HSE06 run on triclinic lithium diphosphate in #2 finished: volume of the unit cell = 286.3 Å³, number of formula units Z = 2, volume per atom = 11.01 Å³
PBEsol run on YScAuAg in P4mm finished: cell volume V (Z = 1) = 83.35 Å³, volume per atom = 20.84 Å³
HSE06 run on tetragonal NiIrYP2 in #119 finished: cell volume (Z = 2) = 148.0 Å³
r²SCAN run on monoclinic ordered CdAs0.5P1.5 in #5 finished: unit cell volume (12 atoms) = 277.5 Å³
r²SCAN run on triclinic Al7Ga8ScMnMg7O32 in #1 finished: volume of the conventional unit cell = 553.3 Å³, number of formula units Z = 1
PBEsol run on monoclinic ordered Ga0.25In0.75P0.75As0.25 in #6 finished: unit cell volume = 197.5 Å³, number of atoms in the cell = 8
r2SCAN+rVV10 run on monoclinic TaFeTe3 in #11 finished: cell volume (Z = 2) = 267.6 Å³
PET-OMat-S (machine-learned potential) run on Ti2CdCl4 in C2/m finished: unit cell volume (14 atoms) = 382.4 Å³, volume per atom = 27.32 Å³
r²SCAN run on Na3AgMo2O8 in R-3m finished: cell volume V (hexagonal axes, 42 atoms) = 570.8 Å³
r²SCAN run on tetragonal CuZrTi in #107 finished: unit cell volume (Z = 2) = 103.3 Å³
r²SCAN run on trigonal Al3CuOs in #156 finished: cell volume V = 76.65 Å³, number of formula units Z = 1, volume per atom = 15.33 Å³
r²SCAN run on orthorhombic tetraindium triselenide in #58 finished: unit-cell volume (28 atoms) = 801.1 Å³, volume per atom = 28.61 Å³